Simulation summary

CaPtGeO₆ (space group P3̄1c), absolute temperature 300 K / DFT-r2SCAN / lattice contribution to the thermal conductivity parallel to a 12 W/(m·K) / κL along b 12 W/(m·K) / κL,c 3.9 W/(m·K)
rock salt ytterbium monoxide / DFT-r2SCAN / orbital-resolved DOS at EF for Yb 5d (eV⁻¹ per Yb atom) 0.020 / orbital-resolved DOS at EF for Yb 4f (eV⁻¹ per Yb atom) 0.96 / orbital-resolved DOS at EF for O 2p (eV⁻¹ per O atom) 0.034
La₄CuGa (space group P2₁/m) / DFT-r2SCAN / 450 nm reflectance 60 % / 550 nm reflectance 66 % / 633 nm reflectance 66 % / 650 nm reflectance 66 %
Ba₃Ni₄In₄ (space group I4̄3m) / DFT-r2SCAN / ε′(633 nm) -4.0 / dielectric loss factor ε″ at 633 nm wavelength 17